{"formula": "Cu5MnSe5", "sg": "I-4m2", "xc": "r²SCAN+rVV10", "volume of the unit cell (Z = 2) [Å³]": 406.8}
{"formula": "Cu2 Hg1 Se1 Sn1 Te3", "sg": "#8", "xc": "r²SCAN+rVV10", "volume of the unit cell (Z = 2) [Å³]": 453.0}
{"formula": "Na2ZnSnS4", "sg": "I-42m", "xc": "r²SCAN", "volume of the unit cell (16 atoms) [Å³]": 396.5}
{"formula": "Cd6 S1 Se5", "sg": "#156", "xc": "GGA-PBE", "volume of the unit cell (Z = 1) [Å³]": 351.1}
{"formula": "As2 K4 Zn1", "sg": "#166", "xc": "PET-OMAD-S+D3(BJ) (machine-learned potential)", "volume of the unit cell (hexagonal axes) [Å³]": 695.5, "number of atoms in the cell": 21, "volume per atom [Å³]": 33.12}
{"formula": "B4 Ir3 Lu1", "sg": "#176", "xc": "r²SCAN", "volume of the unit cell (Z = 2) [Å³]": 177.0, "volume per atom [Å³]": 11.06}
{"formula": "monocalcium aluminate-II", "xc": "r²SCAN", "volume of the unit cell [Å³]": 698.9, "number of formula units Z": 8, "volume per atom [Å³]": 12.48}
{"formula": "Cd3 Se2 Te1", "sg": "#119", "xc": "HSE", "volume of the unit cell (12 atoms) [Å³]": 372.2}
{"formula": "zircon-type bismuth vanadate", "xc": "HSE", "volume of the unit cell (Z = 4) [Å³]": 342.5}
{"formula": "Mg4Mn3CdS4Te4", "sg": "Cm", "xc": "r²SCAN", "volume of the unit cell [Å³]": 880.3, "number of atoms in the cell": 32}
{"formula": "rutile (titanium dioxide)", "xc": "GGA-PBEsol", "volume of the unit cell [Å³]": 61.95, "number of atoms in the cell": 6}
{"formula": "Ga1 Ge1 Pt2 Se8", "sg": "#12", "xc": "r²SCAN+D4", "volume of the unit cell [Å³]": 507.4, "number of atoms in the cell": 24, "volume per atom [Å³]": 21.14}
{"formula": "Sr3PtSn2", "sg": "Pnma", "xc": "r²SCAN", "volume of the unit cell (Z = 4) [Å³]": 790.8, "volume per atom [Å³]": 32.95}
{"formula": "Ca5 I2 Se4", "sg": "#164", "xc": "r²SCAN+rVV10", "volume of the unit cell [Å³]": 322.4, "number of atoms in the cell": 11}
{"formula": "C3 Re2 U2", "sg": "#12", "xc": "r²SCAN", "volume of the unit cell [Å³]": 194.5, "number of atoms in the cell": 14, "volume per atom [Å³]": 13.89}
{"formula": "Gd2 Ni2 O5", "sg": "#58", "xc": "r²SCAN+U", "volume of the unit cell [Å³]": 434.9, "number of atoms in the cell": 36}
{"formula": "Ca1 Sb2 Zn2", "sg": "#164", "xc": "r²SCAN", "volume of the unit cell (5 atoms) [Å³]": 127.4}
{"formula": "Th3P4-type La3Te4", "xc": "r²SCAN", "volume of the unit cell [Å³]": 917.1, "number of formula units Z": 4}
{"formula": "Ag1 Pt4 U1", "sg": "#216", "xc": "MS1", "volume of the unit cell [Å³]": 406.2, "number of atoms in the cell": 24}
{"formula": "platinum(II) oxide", "sg": "#186", "xc": "r²SCAN", "volume of the unit cell (Z = 2) [Å³]": 48.83}
{"formula": "Cu1 O4 Rb4", "sg": "#2", "xc": "r²SCAN", "volume of the unit cell [Å³]": 375.3, "number of atoms in the cell": 18}
{"formula": "GeSb2Te4", "sg": "I-4m2", "xc": "PW91", "volume of the unit cell [Å³]": 455.0, "number of formula units Z": 2}
{"formula": "bcc copper", "xc": "AM05", "volume of the unit cell [Å³]": 22.53, "number of atoms in the cell": 2}
{"formula": "Ag3 Al4 Ba2 Zn1", "sg": "#115", "xc": "r²SCAN", "volume of the unit cell (10 atoms) [Å³]": 234.7}
{"formula": "Ta2Nb2W5", "sg": "Immm", "xc": "PET-OMat-S (machine-learned potential)", "volume of the unit cell (Z = 2) [Å³]": 305.9}
{"formula": "Ge4 Mo1 Ta1 Ti6", "sg": "#12", "xc": "HSE", "volume of the unit cell [Å³]": 374.9, "number of formula units Z": 2}
{"formula": "BaSrDyNbO6", "sg": "P-1", "xc": "r²SCAN", "volume of the unit cell [Å³]": 292.6, "number of formula units Z": 2, "volume per atom [Å³]": 14.63}
{"formula": "HfNbRuZn", "sg": "I4/mmm", "xc": "HSE", "volume of the unit cell [Å³]": 265.8, "number of formula units Z": 4, "volume per atom [Å³]": 16.61}
{"formula": "Ca1 Ge1 Ir1", "sg": "#62", "xc": "r²SCAN", "volume of the unit cell (12 atoms) [Å³]": 225.4}
{"formula": "In1 Mo1 N2", "sg": "#166", "xc": "PET-OMAD-S (machine-learned potential)", "volume of the unit cell (hexagonal axes, 12 atoms) [Å³]": 150.2}
{"formula": "In1 S1 Te1 Y1", "sg": "#160", "xc": "r²SCAN+rVV10", "volume of the unit cell (hexagonal axes, Z = 3) [Å³]": 356.9}
{"formula": "zircon-type scandium vanadate", "sg": "#141", "xc": "r²SCAN", "volume of the unit cell [Å³]": 283.4, "number of atoms in the cell": 24}